DFT results

## Zr2BBr2 (space group R-3m)
r2SCAN+rVV10 results
g(EF): 0.24 per eV per atom

## Mg3PtZn2 (space group No. 123)
GGA-PBEsol results
lowest zone-center optical phonon frequency (negative if imaginary): 90.22 cm⁻¹

## Cs4CaMg3F12 (space group No. 166), electrons
r2SCAN with spin–orbit coupling results
maximum power factor per unit relaxation time (PF/τ) at 300 K: 2.8 ×10¹⁰ W/(m K² s)
maximum power factor per unit relaxation time (PF/τ) at 600 K: 7.8 ×10¹⁰ W/(m K² s)
maximum power factor per unit relaxation time (PF/τ) at 900 K: 14 ×10¹⁰ W/(m K² s)

## Zr3Cu4P2 (space group P-62m)
r²SCAN results
Drude plasma frequency: 2.91 eV
rms Fermi velocity ⟨v_F²⟩^(1/2): 3.65 ×10⁵ m/s
bulk resistivity × electron mean free path: 22.2 ×10⁻¹⁶ Ω m²
min. plasma freq.: 2.22 eV
largest intraband plasma frequency: 3.94 eV
ρ × λ (best axis): 11.8 ×10⁻¹⁶ Ω m²

## Ni4Cu (space group I4/m)
r²SCAN results
elastic stiffness C16: -37.7 GPa

## YRhCuSi2 (space group No. 119)
r²SCAN results
ρλ along the worst axis: 14.0 ×10⁻¹⁶ Ω m²

## Sr3In4Ge2 (space group C2/m)
GGA-PBEsol results
Debye temperature from elastic constants: 232.0 K

## Li7VN4 (space group P42/nmc), at 300 K
r²SCAN results
phonon frequency below which 50% of the heat is carried: 109 cm⁻¹
phonon frequency below which 90% of the heat is carried: 374 cm⁻¹

## Ca2Mg3Au (space group No. 166)
WC results
computed band gap: 0.00 eV

## SrTeSO6 (space group No. 146)
MACE-MPA-0+D3(BJ) (machine-learned potential) results
formation enthalpy: -1.56 eV per atom

## Ca6Sb3O2 (space group No. 139)
r2SCAN+rVV10 results
interband ε2 at 3 eV: 3.3
interband ε2 at 5 eV: 11

## Ag2Ga2TeSe3 (space group No. 5)
r²SCAN results
crystal density: 5.69 g/cm3
signed distance to the hull of all other phases (positive above): 9 meV per atom
E_coh: 3.14 eV per atom

## BaCuBi (space group No. 194)
r2SCAN with spin–orbit coupling results
remark: The undoped crystal's own electrons and holes change the coefficient by 10 μV/K or more up to 10²⁰ per cm³ at 300 K, up to 10²⁰ at 600 K and up to 10²⁰ at 900 K, and the second set's often at heavier doping and lower temperature too. Those values, of which some even have their sign reversed, hang on the overlap, and on giving electrons and holes the same relaxation time. r2SCAN can close a real gap
ratio of a-axis electrical conductivity to relaxation time at 300 K without doping: 17 ×10¹⁸ per Ω m s
ratio of a-axis electrical conductivity to relaxation time at 600 K without doping: 20 ×10¹⁸ per Ω m s
ratio of a-axis electrical conductivity to relaxation time at 900 K without doping: 25 ×10¹⁸ per Ω m s
undoped conductivity σ along lattice vector c divided by scattering time τ at 300 K: 4.2 ×10¹⁸ per Ω m s
undoped conductivity σ along lattice vector c divided by scattering time τ at 600 K: 5.1 ×10¹⁸ per Ω m s
undoped conductivity σ along lattice vector c divided by scattering time τ at 900 K: 6.2 ×10¹⁸ per Ω m s

## Ca5GaGe2 (space group I4/mcm), neutral Ga vacancy, 32-atom cell, from the pure elements
SevenNet-0 (machine-learned potential) results
energy of formation: 1.11 eV

## Y4Hf3O12 (space group No. 2), substitutional Nb impurity at the Hf site, Wyckoff position 2i (0.49, 0.99, 0.75)
DD-RSH-CAM results
trap level Et − Ev (1+/0): 4.55 eV
trap depth Ec − Et (1+/0): 2.82 eV
trap level Et − Ev (0/1−): 5.55 eV
trap depth Ec − Et (0/1−): 1.82 eV
trap level Et − Ev (1−/3−): 6.28 eV
trap depth Ec − Et (1−/3−): 1.09 eV

## Zr2FePt3Si4 (space group No. 115)
r2SCAN with spin–orbit coupling results
μ_orb of Fe (spins ∥ c): 0.032 μ_B

## La4Zn4Al3In (space group Pm), -2.25% uniaxial strain along [100]
HSE results
density of states N(E) averaged over approximately EF ± 0.4 eV: 0.439 states/eV per atom
strain energy: 3.461 meV per atom
longitudinal stress in uniaxial tension (+) or compression (−): -2.107 GPa

## SrNbO2N (space group Ima2)
r²SCAN results
maximum clamped-ion Pockels coefficient: 4.16 pm/V

## Sr2Cu2ZrS5 (space group C2/m)
r²SCAN results
shear modulus G: 34.4 GPa
Young's modulus: 87.2 GPa
Poisson's ratio σ: 0.27
crystal density: 4.44 g/cm3
bulk modulus (K): 61.9 GPa
universal anisotropy index A^U: 0.54

## CsCo2Se2 (space group I4/mmm), Zn substituting for Co, 25% Zn
r2SCAN+rVV10 results
density of states N(E) averaged over approximately EF ± 0.4 eV: 0.261 states/eV per atom
degree of spin polarisation around EF: -99.65 %
total spin moment ms of the cell: 7 μ_B
largest atomic spin magnetic moment: 2.169 μ_B

## c-zirconium(IV) nitride (space group No. 220), substitutional P impurity at the N site, in equilibrium with the host's decomposition products
r2SCAN with HSE06 band edges results
defect formation energy of the +2 charge state for EF at the valence band edge: 4.40 eV
defect formation energy of the +1 charge state for EF at the valence band edge: 5.74 eV
defect formation energy of the 0 charge state for EF at the valence band edge: 5.62 eV

## Ba2AcIrO6 (space group No. 12)
r²SCAN results
energy above the convex hull: 4 meV per atom
E_coh: 5.65 eV per atom
crystal density: 8.01 g/cm3
formation enthalpy with spin-orbit coupling: -2.492 eV per atom

## monoclinic zirconia (space group No. 14), substitutional C impurity at the O site, 4e (0.05, 0.76, 0.02)
r2SCAN with HSE06 band edges results
no. of unpaired electrons for defect charge +4: 0.00
no. of unpaired electrons for defect charge +3: 1
no. of unpaired electrons for defect charge +2: 0.00
no. of unpaired electrons for defect charge +1: 1
no. of unpaired electrons for defect charge -1: 1
no. of unpaired electrons for defect charge -2: 0.00

## c-silicon, pair made of a substitutional Al dopant and C at an interstitial site
HSE results
remark: Al_Si–C_i(+1) can rearrange into a lower defect; Al_Si–C_i can rearrange into a lower defect
binding energy (positive if bound) for p-type limit, EF = Ev: 1.36 eV

## Ca2RhAu (space group No. 123)
r²SCAN results
principal component of the electric field gradient at the calcium site: -0.17 ×10²¹ V/m²
EFG asymmetry parameter η at the Ca site: 0.00
Ca quadrupolar coupling magnitude: 0.168 MHz
highest NQR transition frequency for Ca: 0.036 MHz
principal component of the electric field gradient at the rhodium site: 4.44 ×10²¹ V/m²
EFG asymmetry parameter η at the Rh site: 0.00

## Mg4Nb2O9 (space group No. 165), Nb on the Mg site, Wyckoff position 4d (1/3, 2/3, 0.31)
HSE results
trap level Et − Ev (3+/2+): 3.18 eV
trap depth Ec − Et (3+/2+): 2.09 eV
trap level Et − Ev (2+/1+): 3.48 eV
trap depth Ec − Et (2+/1+): 1.79 eV
trap level Et − Ev (1+/0): 4.19 eV
trap depth Ec − Et (1+/0): 1.08 eV

## Ti6Ir2In (space group No. 12)
r²SCAN results
absorptive part ε2 of the interband dielectric function averaged from 800 to 2500 nm: 44

## Cd(C4H3N2Cl)2(SCN)2 (space group No. 2)
r2SCAN+rVV10 results
H 1s orbital occupancy per atom: 0.6
normalized first moment of the occupied H 1s projected density of states about the VBM: -6.21 eV
S 3p orbital occupancy per atom: 4.3
normalized first moment of the occupied S 3p projected density of states about the VBM: -1.80 eV
Cl 3p orbital occupancy per atom: 5.0
normalized first moment of the occupied Cl 3p projected density of states about the VBM: -3.34 eV

## NiAgAl2 (space group No. 123)
GGA-PBEsol results
elastic constant C13: 118.7 GPa
elastic constant C33: 141.8 GPa
elastic constant C44: 76.88 GPa
Hill-averaged Poisson ratio: 0.328
vL (polycrystal): 5.535 km/s
polycrystalline shear wave velocity: 2.800 km/s

## Cs2Pb2Te2Se (space group No. 12)
r2SCAN+rVV10 results
formation enthalpy: -0.84 eV per atom

## cryolite (sodium hexafluoroaluminate)
r²SCAN results
effective electron mass at 20° to the ab-plane normal: 0.58 m_e
electron effective mass perpendicular to that direction: 0.57 m_e

## Fr2NiCl4 (space group No. 139)
r2SCAN+U+rVV10 results
effective mass of electrons: 3.50 m_e